Computed values

r2SCAN gives BiSbTe₂ in P3m1 a magnetic moment per atom of 0.00 μB/atom.